Computed values

With r²SCAN, we obtain for amorphous Ta59Y27Hf7Zr7 oxide (remark: a learned potential made the glass) a static dielectric constant of 21.779.